Calculated properties

[r²SCAN] CaNiAl (Pbcm): interband ε2 (0.5 eV) = 60, interband ε2 (0.75 eV) = 46, interband ε2 (1 eV) = 31, interband ε2 (1.25 eV) = 26, interband ε2 (1.5 eV) = 21, interband ε2 (2 eV) = 16
[r²SCAN] Au2GaMg8 (Immm, no. 71): interband ε2 (3 eV) = 10, interband ε2 (5 eV) = 2.0